Simulation summary

We ran HSE06 + SOC on electrons in CrB-type VB (space group Cmcm) and found that its Seebeck coefficient at room temperature and a carrier concentration of 1e+18 cm⁻³ is -18 uV/K, its Seebeck coefficient at room temperature and a carrier concentration of 1e+19 cm⁻³ is -18 uV/K, its Seebeck coefficient at room temperature and a carrier concentration of 1e+20 cm⁻³ is -18 uV/K and its Seebeck coefficient at room temperature and a carrier concentration of 1e+21 cm⁻³ is -15 uV/K.
We ran r2SCAN+rVV10 with HSE06 band edges on the hydrogen interstitial (H_i) in 3R-WS2 (space group R3m) and found that its number of unpaired electrons (q = +1) is 0.00, its number of unpaired electrons (q = 0) is 1 and its number of unpaired electrons (q = -1) is 0.00.